Calculated properties

Crystal & Space group & Method & Result \\
\hline
C₂N₂Nb₃W & Pm & MACE-MPA-0 (machine-learned potential) & unit cell volume (8 atoms) 87.84 Å³ \\
Ca₃Cd₂Tl & P-3m1 & PBEsol & conventional cell volume (Z = 1) 162.2 Å³ \\